First-principles data

r2SCAN+rVV10, against HSE06's band edges gives the B_{C} defect in MgCN2 (space group R-3m, No. 166) an acceptor ionization energy of 1.47 eV, a depth of the deepest CTL from the closest band edge of 1.47 eV, an acceptor-related emission peak energy of 2.76 eV and a classical capture barrier height in the configuration coordinate diagram of 2.34 eV.
r²SCAN gives AuAl5S8 (space group F-43m, No. 216) a C11 of 126 GPa, a C12 of 81.8 GPa and a C44 of 54.5 GPa.
r2SCAN with HSE06 band edges gives the Vac_{O} defect in KErO2 (space group R-3m, No. 166) (remark: further charges may be stable) an unpaired-spin count for q = +2 of 0.00, an unpaired-spin count for q = +1 of 1 and an unpaired-spin count for q = 0 of 0.00.
r²SCAN predicts that Sr3MoO6 (space group R-3, No. 148) (at a temperature of 300 K) has a 50% quantile of the κ_L-weighted phonon frequency distribution for a 100 nm grain size of 58 cm^-1 and a 90% quantile of the κ_L-weighted phonon frequency distribution for a 100 nm grain size of 157 cm^-1.
PBEsol predicts that Pt2Al3 (space group I4/mmm) has a lowest q = 0 optical phonon frequency ν_opt (minus sign if imaginary) of 80.86 cm^-1.
r²SCAN predicts that CaZr4Ru5 (space group P4/mmm) has a C11 of 309 GPa, a C12 of 93.1 GPa, a C13 of 74.2 GPa, a C33 of 258 GPa, a C44 of 55.8 GPa and a C66 of 66.4 GPa.
r2SCAN+rVV10 predicts that C11H8BrHgI2N3O (space group C2/m, No. 12) has a magnitude of the Br quadrupole coupling constant of 551 MHz and a highest Br NQR frequency of 276 MHz.
GFN1-xTB (tight binding) predicts that AlB4N5 (space group I-4, No. 82) has an elastic stiffness coefficient c33 of 534.1 GPa, an elastic stiffness coefficient c44 of 261.2 GPa, a ν_VRH of 0.207, an empirically estimated Vickers hardness of 32.84 GPa, a longitudinal acoustic velocity (polycrystalline average) of 13.19 km/s and a polycrystalline shear wave velocity of 8.021 km/s.